| crystal | space group | system | method | remark | result | lab value |
|---|---|---|---|---|---|---|
| Heusler TiCo<sub>2</sub>Si | - | point defect Vac<sub>Si</sub><sup>0</sup>, Si-rich | r2SCAN | ends as Co on Si's site beside a vacancy of Co | defect formation enthalpy ΔH<sub>f</sub> 3.05 eV | - |
| Ta<sub>2</sub>MgO<sub>6</sub> | Pbcn | point defect W<sub>Ta</sub> | HSE06 | - | ε(0/+1) − E<sub>v</sub> 3.71 eV; E<sub>c</sub> − ε(0/+1) 2.05 eV; ε(-1/0) − E<sub>v</sub> 4.93 eV; E<sub>c</sub> − ε(-1/0) 0.82 eV; ε(-2/-1) − E<sub>v</sub> 5.24 eV; E<sub>c</sub> − ε(-2/-1) 0.52 eV | - |
| HfMgN<sub>2</sub> | P3m1 | -1% biaxial strain in the (11-20) plane | r²SCANh | - | calculated E<sub>g</sub> (direct) 4.415 eV | - |
| Fr2TlCoF6 | Immm | - | HSE06 | - | calculated energy gap 2.83 eV | - |
| monolayer SnO on Pd(111) | - | - | r²SCAN+rVV10 | - | rigid work of separation 2.426 J/m²; interlayer distance 2.171 Å; contact work function 5.320 eV; vacuum level change (sheet-covered minus bare surface) -1.213 eV | - |
| Cs2In3Cl5 | C2/m | - | r²SCAN+rVV10 shifted to the HSE06 gap | - | calculated onset–gap separation (E<sub>onset</sub> − E<sub>gap</sub>) 0.33 eV; direct optical absorption coefficient α at λ = 589 nm 0.00 per μm; ideal solar cell efficiency for a 0.5 μm thick absorber with direct absorption only 13.4 % | - |
| FePtInO6 | P42nm | - | r²SCAN+U | - | bandgap pressure coefficient α<sub>P</sub> -11.2 meV/GPa; calculated band gap volume deformation potential 2.02 eV; calculated dE_g^dir/d ln V 3.50 eV; logarithmic volume derivative of the magnetic moment 0.67; B 181 GPa | - |
| sulvanite-type VCu<sub>3</sub>Te<sub>4</sub> | - | - | HSE06 | - | calculated energy gap 1.15 eV | - |
| IrTh<sub>2</sub>I<sub>2</sub> | C2/m | - | r²SCAN+rVV10 | - | electronic density of states at the Fermi level N(E<sub>F</sub>) 0.53 per eV per atom | - |
| YNi<sub>2</sub>(111) on top of NbB<sub>2</sub>(10-11) | - | - | r²SCAN+rVV10 | - | W<sub>sep</sub> 3.26 J/m²; closest atomic contact across the interface 2.00 Å | - |
| F-43m SiGe(110) on P213 RuSi(110) | - | - | r²SCAN+rVV10 | - | W<sub>sep</sub> 2.73 J/m²; closest atomic contact across the interface 2.37 Å; interface dipole potential -0.47 eV | - |
| Ga<sub>4</sub>Au<sub>3</sub>MgLa<sub>2</sub> | P-4m2 | - | r2SCAN | - | La 5d partial density of states at the Fermi level per eV per La atom 0.75; La 4f partial density of states at the Fermi level per eV per La atom 0.097; Au 5d partial density of states at the Fermi level per eV per Au atom 0.10; Ga 4s partial density of states at the Fermi level per eV per Ga atom 0.037; Ga 4p partial density of states at the Fermi level per eV per Ga atom 0.45 | - |
| MgGa2 | R32 | - | PET-OMAD-S (machine-learned potential) | - | formation energy per atom -0.07 eV per atom | MgGa2 (phase not stated): formation enthalpy = -0.09575 eV/atom (derived from measured fusion and liquid mixing enthalpies, fusion and mixing calorimetry) |
| Na2Ti2Sb2O | I4/mmm | - | PBE | - | formation energy per atom -1.09 eV per atom | - |
| Ru<sub>3</sub>Sc<sub>5</sub> | P4/mmm | - | r2SCAN | metallic, and in good metals electrons carry most of the heat | Pugh's ductility index (B/G) 2.00; longitudinal elastic wave velocity (v<sub>l</sub>) 5.24 km/s; sound velocity v<sub>T</sub> (shear mode) 2.87 km/s; mean sound velocity v<sub>m</sub> 3.20 km/s; Debye characteristic temperature 358 K; minimum lattice thermal conductivity 0.86 W/mK | - |
| Na2MgCuH5 | Cmc21 | - | r2SCAN | - | average electron effective mass 1.60 m0 | - |
| PdPS | Pbcn | at 300 K | r²SCAN+rVV10 | - | 3rd-order/2nd-order force ratio in percent for thermal displacements with classical statistics 14; % of heat-carrying phonon scattering from 4ph processes 6; percentage contribution of tunneling to thermal conductivity 0.00 | - |
| Mg<sub>2</sub>SnTl<sub>2</sub>Te<sub>4</sub> | C2/m | - | HISS+SOC | - | mean atomic volume 33.6 Å³/atom | - |
| VNb2WSe8 | Pmm2 | - | r²SCAN+rVV10 | doubtful | magnetization M 0.20 μB per atom | - |
| TaSrCsO<sub>4</sub> | P2<sub>1</sub>/m | - | HSE06 | - | calculated energy gap 5.59 eV | - |
| Pt<sub>8</sub>NiMo<sub>2</sub> | C2/m | - | r²SCAN+SOC | - | spin magnetisation 0.07 T | - |
| GdYCu2O2S2 | P4mm | - | r2SCAN | - | convex hull distance ΔE<sub>hull</sub> 27 meV per atom; energy of cohesion 5.66 eV per atom; crystallographic density D<sub>x</sub> 6.37 g/cc | - |
| PdN<sub>2</sub>O<sub>6</sub> | P2<sub>1</sub>/c | hole carriers | r²SCAN+SOC | - | Seebeck coefficient α for a doping density of 1e+18/cm³ at 300 K 743 μV K⁻¹; Seebeck coefficient α for a doping density of 1e+19/cm³ at 300 K 545 μV K⁻¹; Seebeck coefficient α for a doping density of 1e+20/cm³ at 300 K 346 μV K⁻¹; Seebeck coefficient α for a doping density of 1e+21/cm³ at 300 K 149 μV K⁻¹ | - |
| DyKS<sub>2</sub> | R-3m | - | r²SCAN+rVV10 | 4f levels left out | convex hull distance ΔE<sub>hull</sub> 0.0 meV per atom; crystallographic density D<sub>x</sub> 4.35 g/cc | - |
| Pb<sub>2</sub>Se<sub>5</sub> | P1 | - | r²SCAN+rVV10 and r²SCAN | - | maximum thickness-shear-mode (TSM) coupling coefficient k² 9.2 %; highest e<sub>31</sub>,f under substrate clamping 1.21 C m⁻²; energy-harvesting figure of merit FOM_max 3.1 GPa | - |
| Ni<sub>2</sub>CaSiP | P4/nmm | - | r2SCAN | - | volume-normalised absorption cross-section of a small spherical particle in water over 400–700 nm 28 μm²/μm³; volume-normalised absorption cross-section of a small spherical particle in water over 700–1350 nm 7.0 μm²/μm³ | - |
| Al<sub>2</sub>PtMg<sub>3</sub>Y<sub>3</sub> | P-62m | - | r2SCAN | - | mean atomic volume 22.9 Å³/atom | - |
| Na<sub>2</sub>CaSiSTe<sub>3</sub> | Cm | on the lattice of CaAg2SiSTe3 | HSE06 | - | calculated E<sub>g</sub> (direct) 2.712 eV | - |
| HoRh(100) on top of Ba<sub>3</sub>GeO(010) | - | - | r²SCAN+rVV10 | - | closest atomic contact across the interface 2.06 Å; interface dipole potential 1.76 eV | - |
| ThTe<sub>2</sub>O<sub>6</sub> | P2<sub>1</sub>/c | - | r2SCAN | - | shortest Te–O bond length 1.86 Å; shortest Th–O bond length 2.32 Å | - |
| Ga<sub>9</sub>Cu<sub>11</sub> | C2/m | - | r2SCAN | - | Cu 3d electron count per atom (filled states) 9.7; occupied Cu 3d band centre relative to E<sub>F</sub> -3.76 eV; Ga 4s electron count per atom (filled states) 1.2; occupied Ga 4s band centre relative to E<sub>F</sub> -6.81 eV; Ga 4p electron count per atom (filled states) 2.4; occupied Ga 4p band centre relative to E<sub>F</sub> -4.02 eV | - |
| Al2S3 | I41/amd | - | r2SCAN | - | Al-projected mean phonon frequency 291 cm-1; S-projected mean phonon frequency 271 cm-1 | - |